Computed values

- CoPd2 [Immm]: r2SCAN unit cell volume (Z = 2) 83.22 Å³
- Al4Co2PtRu [Cmmm]: LDA cell volume 194.9 Å³, number of formula units Z 2, volume per atom 12.18 Å³
- Au2O6Ru [C2/m]: r2SCAN unit-cell volume (Z = 4) 652.0 Å³
- rock-salt HfN: LAK unit-cell volume (Z = 4) 94.19 Å³
- ordered Al0.25In0.25Ga0.5As [P-42m]: PET-OMat-S+D3(BJ) (machine-learned potential) volume of the unit cell 193.9 Å³, number of atoms in the cell 8
- As3CdIn2PSi [Cm]: PBEsol volume of the conventional unit cell (Z = 2) 402.1 Å³
- AsBr2Pb4Sb [I-4m2]: r2SCAN cell volume V (16 atoms) 526.4 Å³
- CsLiMgS2 [I-4m2]: HSE06 cell volume 249.7 Å³, number of formula units Z 2
- B3Ca4LaO10 [Cm]: r2SCAN cell volume 464.0 Å³, number of atoms in the cell 36, volume per atom 12.89 Å³
- Cu3Pt [Pm-3m]: PBEsol volume of the conventional unit cell 49.13 Å³, number of atoms in the cell 4
- Ba12Ca6Sr [R-3]: r2SCAN unit cell volume (hexagonal axes) 3323 Å³, number of formula units Z 3
- CdMg2Te4Zn [R3m]: PBEsol unit cell volume (hexagonal axes) 772.1 Å³, number of formula units Z 3
- Zr3Si3N8 [R3]: PBE unit cell volume (hexagonal axes) 505.2 Å³, number of formula units Z 3
- ordered InAs0.5Sb0.5 [R-3m]: LDA conventional cell volume (hexagonal axes) 290.0 Å³, number of atoms in the cell 12
- AsCdEu2Sb [Cmc21]: PBEsol unit cell volume (Z = 4) 556.0 Å³, volume per atom 27.80 Å³
- GaTiZn [P63/mmc]: LDA volume of the conventional unit cell 86.13 Å³, number of atoms in the cell 6
- MgHgSn2As3P [P1]: HISS conventional cell volume 214.0 Å³, number of atoms in the cell 8
- Br4Si [I-42m]: r2SCAN+D3(BJ) unit cell volume (10 atoms) 340.2 Å³
- ordered Sc0.5In0.25Ga0.25N [I4/mmm]: PBE conventional cell volume (16 atoms) 184.1 Å³, volume per atom 11.51 Å³
- Au2LaO4Sc [C2/m]: optPBE-vdW conventional cell volume (Z = 2) 271.3 Å³
- AlF4Li [R-3m]: PBE+D3(BJ) unit cell volume (hexagonal axes) 173.8 Å³, number of formula units Z 3
- BKPt [Cmce]: r2SCAN volume of the unit cell (Z = 8) 520.6 Å³
- ordered Al0.5In0.5Se [Cm]: r2SCAN0 unit cell volume (8 atoms) 187.5 Å³
- O7OsSm3 [Cmcm]: r2SCAN volume of the conventional unit cell 594.4 Å³, number of formula units Z 4, volume per atom 13.51 Å³